Simulation summary

When Tl2Sn(PO4)2 [P-3] is calculated with r2SCAN with spin–orbit coupling, the r2SCAN E_g w/ SOC is 4.02 eV. When Sr₂Mg₃H₁₀ [C2/m] is calculated with r2SCAN with spin–orbit coupling, the r2SCAN E_g w/ SOC is 3.44 eV. We ran r2SCAN with spin–orbit coupling on TlTa(PO₄)₂ [C2/m] and found that its r2SCAN E_g w/ SOC is 3.64 eV. We ran r2SCAN with spin–orbit coupling on Rb₂Tl₂PoO₆ [C2/m] and found that its r2SCAN E_g w/ SOC is 1.90 eV. We ran r2SCAN with spin–orbit coupling on Li₂ZnSiTe₄ [I4̄] and found that its r2SCAN E_g w/ SOC is 1.72 eV. When Sr₂Pd₃O₈ [C2/m] is calculated with r2SCAN with spin–orbit coupling, the r2SCAN E_g w/ SOC is 1.16 eV. When Tl₂TeSe₄ [C2/m] is calculated with r2SCAN with spin–orbit coupling, the r2SCAN E_g w/ SOC is 0.45 eV. When CsK₃O₂ [Pn3̄m] is calculated with r2SCAN with spin–orbit coupling, the r2SCAN E_g w/ SOC is 1.83 eV. When KIn₂Sn₂Br₇ [Imm2] is calculated with r2SCAN with spin–orbit coupling, the r2SCAN E_g w/ SOC is 1.57 eV. We ran r2SCAN with spin–orbit coupling on Sr3AsP [P21/c] and found that its r2SCAN E_g w/ SOC is 0.95 eV. When Cs3PaF8 [I4/mmm] is calculated with r2SCAN with spin–orbit coupling, the r2SCAN E_g w/ SOC is 4.85 eV. When cotunnite (plumbous chloride) [Pnma] is calculated with r2SCAN with spin–orbit coupling, the r2SCAN E_g w/ SOC is 2.83 eV. As measured, it has a band gap of 4.88 eV (orthorhombic, 298 K).